First-principles data

1. Sr₂CaSnTe₃Se (space group No. 6): PBEsol longitudinal speed of sound in a polycrystal 3.747 km/s, transverse speed of sound in a polycrystal 2.141 km/s, elastic Debye temperature 222.2 K
2. MnAu₅Cu₆ (space group No. 71): PBEsol longitudinal speed of sound in a polycrystal 4.043 km/s, transverse speed of sound in a polycrystal 1.861 km/s, elastic Debye temperature 259.3 K
3. Ti₅Cu₃ (space group No. 229): PET-OMAD-S (machine-learned potential) longitudinal speed of sound in a polycrystal 5.021 km/s, transverse speed of sound in a polycrystal 2.071 km/s, elastic Debye temperature 286.1 K
4. Nb₂V₄N₃ (space group No. 5): HSE06 longitudinal speed of sound in a polycrystal 8.216 km/s, transverse speed of sound in a polycrystal 4.437 km/s, elastic Debye temperature 659.3 K
5. Ti6Ga2O (space group Fm-3m): r2SCAN longitudinal speed of sound in a polycrystal 6.399 km/s, transverse speed of sound in a polycrystal 3.305 km/s, elastic Debye temperature 448.9 K
6. Sr2AuP (space group Fm-3m): PET-OMat-S (machine-learned potential) longitudinal speed of sound in a polycrystal 3.448 km/s, transverse speed of sound in a polycrystal 1.912 km/s, elastic Debye temperature 211.1 K
7. Hf₃NbAl₁₂ (space group No. 229): SevenNet-0 (machine-learned potential) longitudinal speed of sound in a polycrystal 4.836 km/s, transverse speed of sound in a polycrystal 1.911 km/s, elastic Debye temperature 251.8 K
8. Hf₃V₂In (space group No. 65): PBEsol longitudinal speed of sound in a polycrystal 3.818 km/s, transverse speed of sound in a polycrystal 1.751 km/s, elastic Debye temperature 221.7 K
9. Heusler TiFe2Sn (space group Fm-3m): PET-OMat-S (machine-learned potential) longitudinal speed of sound in a polycrystal 6.098 km/s, transverse speed of sound in a polycrystal 3.507 km/s, elastic Debye temperature 483.5 K
10. Y₄Fe₄BC₃ (space group No. 107): PBEsol longitudinal speed of sound in a polycrystal 5.603 km/s, transverse speed of sound in a polycrystal 3.337 km/s, elastic Debye temperature 449.6 K
11. Sc₂AuAl₃ (space group No. 25): PBEsol longitudinal speed of sound in a polycrystal 5.719 km/s, transverse speed of sound in a polycrystal 3.396 km/s, elastic Debye temperature 426.8 K
12. La3NiO (space group Pm-3m): MACE-MPA-0 (machine-learned potential) longitudinal speed of sound in a polycrystal 3.982 km/s, transverse speed of sound in a polycrystal 2.018 km/s, elastic Debye temperature 232.0 K
13. zincblende BePo: r2SCAN longitudinal speed of sound in a polycrystal 3.674 km/s, transverse speed of sound in a polycrystal 2.196 km/s, elastic Debye temperature 246.5 K
14. Hf₃Nb₃Au₂ (space group No. 155): PBEsol longitudinal speed of sound in a polycrystal 4.551 km/s, transverse speed of sound in a polycrystal 2.476 km/s, elastic Debye temperature 311.4 K
15. In5P2As2Sb (space group C2): r2SCAN longitudinal speed of sound in a polycrystal 4.300 km/s, transverse speed of sound in a polycrystal 2.367 km/s, elastic Debye temperature 257.0 K
16. Ba₂Pt₂Zn (space group No. 71): PBEsol longitudinal speed of sound in a polycrystal 3.036 km/s, transverse speed of sound in a polycrystal 1.501 km/s, elastic Debye temperature 172.0 K
17. Si2Te3S (space group C2): PBEsol longitudinal speed of sound in a polycrystal 2.779 km/s, transverse speed of sound in a polycrystal 1.642 km/s, elastic Debye temperature 174.7 K
18. Y2InAl (space group Amm2): PBEsol longitudinal speed of sound in a polycrystal 4.485 km/s, transverse speed of sound in a polycrystal 2.385 km/s, elastic Debye temperature 267.8 K
19. IrCo₇ (space group No. 225): PET-OMat-S (machine-learned potential) longitudinal speed of sound in a polycrystal 5.207 km/s, transverse speed of sound in a polycrystal 2.957 km/s, elastic Debye temperature 434.0 K
20. Pb₂HfTiO₆ (space group No. 225): MACE-MPA-0+D3(BJ) (machine-learned potential) longitudinal speed of sound in a polycrystal 5.434 km/s, transverse speed of sound in a polycrystal 2.778 km/s, elastic Debye temperature 392.1 K
21. ScSb (space group No. 198): PBEsol longitudinal speed of sound in a polycrystal 4.604 km/s, transverse speed of sound in a polycrystal 2.548 km/s, elastic Debye temperature 298.2 K
22. Mg₂Pt₆B (space group No. 225): PET-MAD-S 1.6 (machine-learned potential) longitudinal speed of sound in a polycrystal 4.124 km/s, transverse speed of sound in a polycrystal 2.075 km/s, elastic Debye temperature 282.5 K
23. La₂CoRhSi₆ (space group No. 38): PBEsol longitudinal speed of sound in a polycrystal 6.133 km/s, transverse speed of sound in a polycrystal 3.506 km/s, elastic Debye temperature 451.2 K